Simulation summary

Task: estimate the DFT-r2SCAN result for ZnNi4O8 (zinc nickel oxide) in No. 166.
Answer: unit cell volume (hexagonal axes, 39 atoms) 408.3 Å³ and volume per atom 10.47 Å³

Task: estimate the PET-OMat-S (machine-learned potential) result for V5P6 (vanadium phosphide) in No. 65.
Answer: unit cell volume 290.0 Å³, number of formula units Z 2 and volume per atom 13.18 Å³

Q: What does r2SCAN+rVV10 give for TaRu5 intermetallic in No. 65?
A: The unit cell volume is 169.7 Å³ and the number of atoms in the cell is 12.

Task: estimate the DFT-PBEsol result for Pt2Te (platinum telluride) in No. 194.
Answer: unit cell volume 114.9 Å³ and number of formula units Z 2

Q: What does DFT-r2SCAN give for Cu2InScO4 in P-3m1?
A: The unit cell volume is 105.5 Å³ and the number of atoms in the cell is 8.

Q: What does DFT-r2SCAN give for Pd5Ge2Si3 in C2/m?
A: The unit cell volume is 316.2 Å³ and the number of formula units Z is 2.

Q: What does r2SCAN+rVV10 give for BaPu2Se4 (barium plutonium selenide) in No. 63?
A: The unit cell volume (28 atoms) is 850.1 Å³.

Task: estimate the rVV10 result for Pt3SSe2Te3 in No. 156.
Answer: unit cell volume (9 atoms) 212.7 Å³

Task: estimate the SCAN result for Sr2BiTaO6 (strontium bismuth tantalum oxide) in No. 225.
Answer: unit cell volume (Z = 4) 613.7 Å³ and volume per atom 15.34 Å³

Q: What does r2SCAN+U give for KNaMnO2 (potassium sodium manganese oxide) in No. 66?
A: The unit cell volume (Z = 8) is 619.6 Å³.

Q: What does DFT-PBE give for Ru2GeSi in P21?
A: The unit cell volume (8 atoms) is 111.7 Å³.

Q: What does PET-MAD-S 1.6 (machine-learned potential) give for Y2ZnSb4 (yttrium zinc antimonide) in No. 115?
A: The unit cell volume is 184.6 Å³, the number of atoms in the cell is 7 and the volume per atom is 26.37 Å³.

Task: estimate the r2SCAN+D3(BJ) result for tetradymite (Bi2Te2S) in No. 166.
Answer: unit cell volume (hexagonal axes, 15 atoms) 477.2 Å³

Task: estimate the DFT-r2SCAN result for tetragonal platinum(II) sulfide.
Answer: unit cell volume (4 atoms) 74.71 Å³

Task: estimate the DFT-r2SCAN result for ZrRuCoGe (zirconium ruthenium cobalt germanide) in No. 215.
Answer: unit cell volume 233.7 Å³ and number of formula units Z 4

Task: estimate the r2SCANh result for Be16Ge15BiAs32 in No. 81.
Answer: unit cell volume (Z = 1) 1274 Å³ and volume per atom 19.91 Å³

Q: What does DFT-PBEsol give for ZrB12 in Fm-3m?
A: The unit cell volume is 400.4 Å³ and the number of atoms in the cell is 52.

Q: What does DFT-PBEsol give for Sc4B4CO in No. 160?
A: The unit cell volume (hexagonal axes) is 316.8 Å³ and the number of atoms in the cell is 30.

Q: What does optB88-vdW give for LaFe4Sb12 (lanthanum iron antimonide) in No. 204?
A: The unit cell volume (34 atoms) is 780.3 Å³ and the volume per atom is 22.95 Å³.

Q: What does r2SCAN+rVV10 give for BaSrTa2N2O4 in No. 107?
A: The unit cell volume (20 atoms) is 273.8 Å³.

Task: estimate the DFT-r2SCAN result for LaLi2InO4 (lanthanum lithium indium oxide) in No. 164.
Answer: unit cell volume 126.0 Å³, number of formula units Z 1 and volume per atom 15.75 Å³

Q: What does DFT-PBEsol give for HfPdGe (hafnium palladium germanide) in No. 216?
A: The unit cell volume (12 atoms) is 222.4 Å³.

Task: estimate the DFT-r2SCAN result for Sm2Mg7Sb7 (samarium magnesium antimonide) in No. 164.
Answer: unit cell volume (16 atoms) 440.8 Å³

Q: What does DFT-PBEsol give for B2 LuIr?
A: The unit cell volume is 36.40 Å³ and the number of formula units Z is 1.

Task: estimate the MS2 result for CsCl-type SiRu in No. 221.
Answer: unit cell volume 24.71 Å³ and number of formula units Z 1

Task: estimate the DFT-r2SCAN result for InV2O5 (indium vanadium oxide) in No. 15.
Answer: unit cell volume (32 atoms) 355.2 Å³

Task: estimate the r2SCAN+rVV10 result for CaNaSCl in R3m.
Answer: unit cell volume (hexagonal axes, 12 atoms) 287.2 Å³ and volume per atom 23.94 Å³

Task: estimate the DFT-r2SCAN result for Nb6Sn5 in Immm.
Answer: unit cell volume 886.2 Å³ and number of atoms in the cell 44

Task: estimate the DFT-PBEsol result for Ta2VNb3C6 (tantalum vanadium niobium carbide) in No. 12.
Answer: unit cell volume (Z = 2) 256.2 Å³

Q: What does DFT-r2SCAN give for BaCuAg in P-6m2?
A: The unit cell volume is 81.87 Å³ and the number of atoms in the cell is 3.

Q: What does DFT-r2SCAN give for BaZnGeSe4 in No. 40?
A: The unit cell volume (Z = 4) is 821.2 Å³ and the volume per atom is 29.33 Å³.

Q: What does r2SCAN-L give for Ta2WMo3 in P4/mmm?
A: The unit cell volume is 99.27 Å³ and the number of atoms in the cell is 6.